Q: What does PET-MAD-S 1.6 (machine-learned potential) give for orthorhombic lanthanum tantalate?
A: The unit cell volume is 326.8 Å³ and the number of atoms in the cell is 24.

Q: What does PET-OMat-S (machine-learned potential) give for Pb4Ge3Sn (R3m)?
A: The unit cell volume (hexagonal axes) is 834.3 Å³ and the number of atoms in the cell is 24.

Q: What does GGA-PBEsol give for MgNi6As2P2 (Amm2)?
A: The unit cell volume is 272.4 Å³ and the number of atoms in the cell is 22.

Task: estimate the PET-OMat-S (machine-learned potential) result for CuAg3Hf2P4 (Cm).
Answer: unit cell volume 360.2 Å³ and number of atoms in the cell 20

Q: What does PET-OMAD-S (machine-learned potential) give for ScNbSi4 (F222)?
A: The unit cell volume (24 atoms) is 361.8 Å³.

Q: What does GGA-PBEsol give for nickel subsulfide (Cmcm)?
A: The unit cell volume is 234.4 Å³, the number of formula units Z is 4 and the volume per atom is 11.72 Å³.

Q: What does GGA-PBEsol give for Pd5CuSn6 (P-3m1)?
A: The unit cell volume (12 atoms) is 233.9 Å³.

Task: estimate the GGA-PBEsol result for selenium (C2/m).
Answer: unit cell volume (6 atoms) 131.3 Å³

Q: What does LDA give for hcp Sr (P63/mmc)?
A: The unit cell volume is 97.56 Å³, the number of atoms in the cell is 2 and the volume per atom is 48.78 Å³.

Q: What does PBE+D3(BJ) give for Bi3SbTe6 (Pm)?
A: The unit cell volume is 335.7 Å³, the number of formula units Z is 1 and the volume per atom is 33.57 Å³.

Q: What does r²SCANh give for Al16Si8TeSe7 (I-4)?
A: The unit cell volume is 1516 Å³, the number of formula units Z is 2 and the volume per atom is 23.69 Å³.

Task: estimate the r²SCAN result for V6Cr5Fe (Immm).
Answer: unit cell volume (24 atoms) 303.4 Å³